crystal, space group, method, remark, result
orthorhombic CoFe3B2, "Fmm2, #42", SevenNet-l3i5 (machine-learned potential), -, cell volume V (Z = 4) 214.9 Å³
orthorhombic Mg2SiO4, "Cmc2_1, #36", r²SCAN+D4, -, unit-cell volume (Z = 4) 240.8 Å³
TiNiAl4, P2/c, SevenNet-0 (machine-learned potential), -, unit-cell volume 177.6 Å³; number of atoms in the cell 12
K4CrAgAs3, P21/m, r²SCAN, -, conventional cell volume 556.9 Å³; number of atoms in the cell 18
WVO4, Pmn21, r²SCAN, -, volume of the conventional unit cell (12 atoms) 127.5 Å³
cubic Cr4InCuS8, "F-43m, #216", r²SCAN, -, unit cell volume (Z = 4) 1022 Å³
W2Ge3, I4/mmm, LDA, -, volume of the conventional unit cell 147.4 Å³; number of formula units Z 2
In2PAs, P3m1, PBEsol, -, unit-cell volume 106.4 Å³; number of atoms in the cell 4
tetragonal SmOCl, "P4/nmm, #129", PBEsol, -, unit-cell volume (6 atoms) 103.0 Å³
tetragonal InAlN2, "P4/mmm, #123", r²SCAN, -, unit-cell volume 42.98 Å³; number of formula units Z 1
tetragonal Ir8Ni, "I4/mmm, #139", r²SCAN, -, unit cell volume (18 atoms) 249.7 Å³; volume per atom 13.87 Å³
cubic BaF2, "Fm-3m, #225", BEEF-vdW, -, unit cell volume (Z = 4) 251.5 Å³
monoclinic Ti5HfC4, "C2/m, #12", r²SCAN, -, unit cell volume (20 atoms) 253.8 Å³
orthorhombic AlGdO3, -, vdW-DF-cx, -, volume of the conventional unit cell (Z = 4) 207.6 Å³
cubic AlIrRuHf, "F-43m, #216", PET-OMAD-S (machine-learned potential), -, unit-cell volume 240.7 Å³; number of formula units Z 4
orthorhombic IrGe, "Pnma, #62", r²SCAN+D3, -, cell volume V (8 atoms) 123.2 Å³
orthorhombic PdRb2O2, "Immm, #71", r²SCAN+rVV10, -, conventional cell volume 174.9 Å³; number of formula units Z 2; volume per atom 17.49 Å³
RbAgTe, P4/nmm, LDA, -, cell volume V 179.9 Å³; number of atoms in the cell 6
trigonal ZnVBaF6, "P312, #149", MACE-MPA-0+D3(BJ) (machine-learned potential), -, cell volume 146.0 Å³; number of formula units Z 1
FeIr6Cu, P4/mmm, SOGGA, doubtful, cell volume 106.6 Å³; number of formula units Z 1; volume per atom 13.33 Å³
monoclinic NbW2HfSi4, "Pm, #6", r²SCAN+SOC, -, unit-cell volume (8 atoms) 121.0 Å³
Al10As8BiP, P-4, PBEsol, -, conventional cell volume (20 atoms) 468.1 Å³
tetragonal Al2Ni, "I4/mmm, #139", r²SCAN, -, cell volume 178.7 Å³; number of formula units Z 4
cubic TiYO3, "Pm-3m, #221", PBE, -, conventional cell volume 58.73 Å³; number of formula units Z 1
Bi2P2Se3, R-3m, RPBE, -, unit-cell volume (hexagonal axes) 574.9 Å³; number of formula units Z 3; volume per atom 27.38 Å³
orthorhombic Pb4Au3SrBaAs, "Pmm2, #25", LDA, -, cell volume (Z = 1) 268.7 Å³
tetragonal MnKO4, "I4_1/a, #88", r²SCAN+rVV10, -, unit-cell volume 365.8 Å³; number of formula units Z 4; volume per atom 15.24 Å³
hexagonal GaPdZr, "P-6m2, #187", PET-OMat-S (machine-learned potential), -, cell volume (Z = 1) 52.49 Å³
orthorhombic Li9SiGe2, "Immm, #71", LDA, -, unit cell volume (Z = 2) 334.5 Å³; volume per atom 13.94 Å³
zinc blende InAs, "F-43m, #216", PBE, -, cell volume 237.1 Å³; number of formula units Z 4; volume per atom 29.63 Å³
monoclinic CuCsAs, "C2/m, #12", r²SCAN, -, volume of the unit cell (Z = 4) 377.1 Å³; volume per atom 31.42 Å³
triclinic In23BeAg7MgAs16Se16, "P1, #1", r²SCAN, -, unit cell volume (64 atoms) 1782 Å³